Simulation summary

With r²SCAN+rVV10, we obtain for orthorhombic IrOsS2SbTe [Pca2_1] a magnetization M of 0.0 μB per atom.

With PBEsol, we obtain for hexagonal F6MnRb2 (alternating spin-up and spin-down (0001) planes) a magnetization M of 0.0 μB per atom.

With HSEsol, we obtain for monoclinic AuPt2Sb4YZr2 [Cc] a magnetization M of 0.0 μB per atom.

With r²SCAN, we obtain for tetragonal Cu3GdO8Pb2Sr2 [P4/mmm] a magnetization M of 0.0 μB per atom.

With vdW-DF, we obtain for monoclinic KO3Ru [P2_1/c] (under biaxial strain of +1% in the (001) plane) (remark: doubtful: the k-mesh, or the interpolation on it, may be too coarse) a magnetization M of 0.1 μB per atom.

With HSE06, we obtain for cubic Co2Sc [Fd-3m] (remark: in its own antiferromagnetic order) a magnetization M of 0.0 μB per atom.

Calculations on VMoO5 [P4/n] with r²SCAN+U+rVV10 yield a magnetization M of 0.0 μB per atom.

With PBEsol, we obtain for MnAu9Cu2 [P4/mmm] a magnetization M of 0.4 μB per atom.